{"compound": "InGa2Al3As6", "space_group": "P3m1, No. 156", "method": "GFN1-xTB (tight binding)", "unit cell volume (12 atoms) [Å³]": 275.3}
{"compound": "NaMgP", "space_group": "P4/nmm, No. 129", "method": "DFT-r2SCAN", "unit-cell volume [Å³]": 127.6, "number of atoms in the cell": 6}
{"compound": "CaMgIn", "space_group": "P4/nmm, No. 129", "method": "DFT-PBEsol", "cell volume V (6 atoms) [Å³]": 162.9}
{"compound": "BiSbSTe2", "space_group": "R3m, No. 160", "method": "MACE-MPA-0+D3(BJ) (machine-learned potential)", "unit-cell volume (hexagonal axes, 15 atoms) [Å³]": 444.5, "volume per atom [Å³]": 29.63}
{"compound": "NbS2Cl2", "space_group": "C2/m, No. 12", "method": "vdW-DF-cx", "volume of the conventional unit cell [Å³]": 429.8, "number of atoms in the cell": 20}
{"compound": "CaMn2P2", "space_group": "P-3m1, No. 164", "method": "HSEsol", "remark": "doubtful: it relaxed to a cell whose proportions differ from the given one's by over 8%", "volume of the conventional unit cell (5 atoms) [Å³]": 102.5, "volume per atom [Å³]": 20.49}
{"compound": "MnFe2Co", "space_group": "Imm2, No. 44", "method": "PET-OMat-S (machine-learned potential)", "conventional cell volume [Å³]": 91.40, "number of formula units Z": 2}
{"compound": "cobalt monoboride", "space_group": "Pnma, No. 62", "method": "DFT-HSE06", "volume of the unit cell [Å³]": 59.33, "number of formula units Z": 4}
{"compound": "K2InBiBr6", "space_group": "R3, No. 146", "method": "MACE-MPA-0 (machine-learned potential)", "cell volume (hexagonal axes) [Å³]": 1232, "number of formula units Z": 3, "volume per atom [Å³]": 41.07}
{"compound": "tetrahedrite Cu12Sb4S13", "method": "DFT-PBE", "conventional cell volume (58 atoms) [Å³]": 1122}
{"compound": "Rb2CsIrO6", "space_group": "Fm-3m, No. 225", "method": "DFT (LDA)", "unit cell volume [Å³]": 752.2, "number of atoms in the cell": 40}
{"compound": "In3AsSe3", "space_group": "Cm, No. 8", "method": "r²SCAN+rVV10", "volume of the conventional unit cell (Z = 2) [Å³]": 408.5}